Simulation summary

Formula & Symmetry & Method & Result \\
\hline
Ba4AuSi22 & Ama2 & r2SCAN & mean Bader atomic volume of barium 25.8 Å^3; mean Bader atomic volume of gold 26.1 Å^3; mean Bader atomic volume of silicon 19.7 Å^3 \\
Sr4Pd4O11 & Pm & r2SCAN & upper bound on the polar well depth 27.4 meV atom⁻¹; energy of the nonpolar reference structure relative to the polar phase 27.4 meV atom⁻¹ \\
Pt$_2$ZnSi$_2$ & C2/m & r2SCAN & ρ(300 K) 22 uOhm cm \\
PtFe$_2$Mo & I$\bar{4}$m2 & r2SCAN & reflectivity (450 nm) 60 %; reflectivity (550 nm) 57 %; reflectivity (633 nm) 57 %; reflectivity (650 nm) 57 % \\